rocksalt GeAs by DFT (r2SCAN) => root-mean-square Fermi speed ⟨v_F²⟩^(1/2) 16.04 10⁵ m/s, Drude plasma frequency for E ∥ a 10.26 eV, ωp,b 10.26 eV, c-axis plasma frequency 10.26 eV
SnNi2Ho2 [#127] by DFT (r2SCAN) => root-mean-square Fermi speed ⟨v_F²⟩^(1/2) 4.78 10⁵ m/s